Compound  Symmetry  Theory  Remark  Result
orthorhombic LaYC4  Cmmm  HSEsol  -  volume of the unit cell (12 atoms) 181.5 Å³
CdTa2O6  Pnma  r²SCAN  -  unit cell volume 441.7 Å³; number of atoms in the cell 36; volume per atom 12.27 Å³
NbTa  Cmmm  r²SCAN  -  unit cell volume (4 atoms) 72.18 Å³
tetragonal ordered TaHfGe0.5Si0.5  P4mm  PET-MAD-S 1.6 (machine-learned potential)  -  cell volume (6 atoms) 105.3 Å³
monoclinic Hf2W2C3  C2/m  MACE-MPA-0 (machine-learned potential)  -  cell volume 179.9 Å³; number of atoms in the cell 14
In7GaP8  F-43m  r2SCAN+rVV10  -  cell volume (64 atoms) 1586 Å³
Cs2ThI4Br2  I4/mmm  BEEF-vdW  -  unit cell volume (Z = 2) 911.6 Å³
monoclinic Ir2Al  P2/m  r²SCAN  -  conventional cell volume 166.4 Å³; number of formula units Z 4
calcite-type GaBO3  -  r²SCAN  -  unit cell volume (hexagonal axes) 258.0 Å³; number of atoms in the cell 30
orthorhombic RbTlMn3Te4  Pbam  r2SCAN+rVV10  -  cell volume (Z = 4) 1140 Å³
cubic Mn6GeSn  Pm-3  r2SCAN+rVV10  -  volume of the unit cell 125.8 Å³; number of formula units Z 1
HfAuCu  P4/nmm  HSE  -  cell volume (Z = 2) 101.7 Å³
orthorhombic Zr2VN3  Immm  GGA-PBEsol  -  volume of the conventional unit cell (12 atoms) 130.3 Å³
monoclinic Y8RuGa2  C2/m  r²SCAN  -  unit cell volume 588.5 Å³; number of atoms in the cell 22
monoclinic Nb2WMo2O14  C2/c  r2SCAN+rVV10  -  unit cell volume 1083 Å³; number of formula units Z 4; volume per atom 14.25 Å³
MnVCo6In4  C2/m  GAM  doubtful  unit cell volume (Z = 2) 352.0 Å³
ordered Hf0.5Zr0.5O2  Pc  vdW-DF3-opt2  -  cell volume V 134.6 Å³; number of atoms in the cell 12
Ti2Ta3V3  Immm  GGA-PBEsol  -  unit cell volume (Z = 2) 249.8 Å³
orthorhombic HfIrCu  Cmcm  PET-MAD-S 1.6 (machine-learned potential)  -  conventional cell volume 192.4 Å³; number of formula units Z 4
PdHCl6  C2/m  vdW-DF  -  unit cell volume (Z = 2) 387.9 Å³
chalcopyrite LiGaTe2  I-42d  r2SCAN+rVV10  -  unit cell volume (16 atoms) 471.7 Å³; volume per atom 29.48 Å³
tetragonal Cs2LiInI6  P4/mmm  GGA-PBEsol  -  unit cell volume 409.9 Å³; number of formula units Z 1; volume per atom 40.99 Å³
La3LuSe6  Pnnm  revPBE  -  cell volume V (40 atoms) 1128 Å³
monoclinic Hf2TaSe6  C2/m  rev-vdW-DF2  -  volume of the unit cell 444.4 Å³; number of atoms in the cell 18; volume per atom 24.69 Å³